Calculated properties

GaTi3O in #221 (gap: HSE06) was studied in Meep, on PBEsol, where its mask ΔBF between two pitches equals 15.9 nm and its dense-line contrast of the mask equals 92.2 %.